DFT results

Q: What does r2SCAN give for GaMo<sub>4</sub>Te<sub>4</sub>Se<sub>4</sub> (F-43m, #216)?
A: The TDDFT absorption depth at 30.4 nm is 20.4 nm, the TDDFT absorption depth at 58.4 nm is 16.5 nm, the 30.4 nm reflectivity calculated with time-dependent DFT is 0.36 % and the 58.4 nm reflectivity calculated with time-dependent DFT is 10.0 %.